compound & space group & method & result \\
\hline
hexagonal TiHfAs & P$\bar{6}$2m & PET-OMAD-S (machine-learned potential) & volume of the unit cell (9 atoms) 152.3 Å³ \\
RuN2 & Pnnm & PET-OMAD-S (machine-learned potential) & volume of the unit cell 52.70 Å³; number of atoms in the cell 6; volume per atom 8.783 Å³ \\
monoclinic Sc$_4$PAsBiSb & P2/m & SOGGA & volume of the unit cell (8 atoms) 173.7 Å³ \\
cubic V$_6$GeAs & Pm$\bar{3}$ & r²SCAN & volume of the unit cell 105.2 Å³; number of formula units Z 1; volume per atom 13.15 Å³ \\
tetragonal diiron arsenide & P4/nmm & MS2 & volume of the unit cell 75.84 Å³; number of atoms in the cell 6; volume per atom 12.64 Å³ \\
orthorhombic W₂Mo₄RuIr & Pmmm & HSE & volume of the unit cell (8 atoms) 121.1 Å³ \\
hexagonal AgCuSr & P$\bar{6}$m2 & DFT-LDA & volume of the unit cell 66.75 Å³; number of formula units Z 1 \\
ScPt2Zn & I4/mmm & SCAN+rVV10 & volume of the unit cell 121.1 Å³; number of formula units Z 2 \\
Kr & P63/mmc & vdW-DF3-opt1 & volume of the unit cell 84.64 Å³; number of atoms in the cell 2 \\
orthorhombic IrTiLiO$_4$ & Imma & r²SCAN & volume of the unit cell 297.9 Å³; number of atoms in the cell 28; volume per atom 10.64 Å³ \\
orthorhombic Hg$_2$CdSe$_2$Te & Cmc2$_1$ & r²SCAN & volume of the unit cell 751.1 Å³; number of formula units Z 4 \\
rhombohedral Hf$_2$NP & R$\bar{3}$m & PET-OMat-S (machine-learned potential) & volume of the unit cell (hexagonal axes) 176.2 Å³; number of atoms in the cell 12 \\
cubic Rh$_7$Au & Fm$\bar{3}$m & r2SCAN+rVV10 & volume of the unit cell 448.5 Å³; number of formula units Z 4 \\
tetragonal AlPt & P4/nmm & r²SCAN & volume of the unit cell (4 atoms) 59.16 Å³ \\
rhombohedral Ga$_6$N$_5$P & R3 & PET-OMat-S+D3(BJ) (machine-learned potential) & volume of the unit cell (hexagonal axes) 459.8 Å³; number of atoms in the cell 36; volume per atom 12.77 Å³ \\
tetragonal BaCuCrAs₂ & I-4m2 & GGA-PBEsol & volume of the unit cell (Z = 2) 208.4 Å³; volume per atom 20.84 Å³ \\
rhombohedral Co$_2$RhLa & R$\bar{3}$m & optPBE-vdW & volume of the unit cell (hexagonal axes) 226.4 Å³; number of formula units Z 3 \\
MgCdGe2O4 & Pm & r²SCAN & volume of the unit cell (8 atoms) 113.7 Å³ \\
cubic Zn$_8$Pd$_{24}$RhLa$_6$Sr$_6$ & Pm$\bar{3}$m & r²SCAN & volume of the unit cell 912.6 Å³; number of atoms in the cell 45 \\
rutile niobium dioxide & - & PET-OMat-S (machine-learned potential) & volume of the unit cell (Z = 2) 73.70 Å³ \\
AgCl & P63/mmc & r²SCAN & volume of the unit cell 86.12 Å³; number of formula units Z 2 \\
orthorhombic tungsten digermanide & Fmmm & GGA-PBEsol & volume of the unit cell (12 atoms) 178.9 Å³; volume per atom 14.91 Å³ \\
Mn2RuAuSb2 & P-4m2 & rMS-RPBEl & volume of the unit cell 120.3 Å³; number of atoms in the cell 6 \\
KLi3Ti2F12 & R-3 & r²SCAN & volume of the unit cell (hexagonal axes) 3034 Å³; number of atoms in the cell 108 \\